## InTaO4 [P21212]
MS2 results
remark: doubtful: it includes the strain energy of another functional's geometry
energy relative to the P2/c order: 77.73 meV/atom